DFT-r2SCAN gives LiGeBO4 (I-4) a ρ of 3.67 g/cm³, an energy above the lowest-energy combination of other phases of -16 meV/atom and a cohesive energy per atom of 5.55 eV per atom.
DFT-r2SCAN predicts that K2Ni12As7 (P-6, no. 174) has a ρ of 7.35 g/cm³, an energy above the lowest-energy combination of other phases of 94 meV/atom, a cohesive energy per atom of 3.96 eV per atom and a N(E_F) of 0.61 per eV per atom.
DFT-r2SCAN predicts that Ti3TaO3N (P4mm, no. 99) has a ρ of 6.86 g/cm³, an energy above the lowest-energy combination of other phases of 321 meV/atom, a cohesive energy per atom of 6.57 eV per atom and a N(E_F) of 0.52 per eV per atom.
DFT-HSE06 gives Ba24W7TeO48 (Fm-3m) a ρ of 6.60 g/cm³ and an energy above the lowest-energy combination of other phases of 96 meV/atom.
r²SCAN+U gives Ba2TiNbO6 (Fm-3m) a ρ of 6.39 g/cm³.
DFT-r2SCAN gives WCo6Al (Fm-3m, no. 225) a ρ of 10.28 g/cm³, an energy above the lowest-energy combination of other phases of 189 meV/atom, a cohesive energy per atom of 4.94 eV per atom and a N(E_F) of 0.52 per eV per atom.
DFT-PBEsol predicts that Sc2ZrCo (Pnma, no. 62) has a ρ of 5.13 g/cm³, an energy above the lowest-energy combination of other phases of 16 meV/atom and a N(E_F) of 1.17 per eV per atom.
r²SCAN+rVV10 predicts that BiMo2O7(O3) (P21/m) has a ρ of 5.10 g/cm³.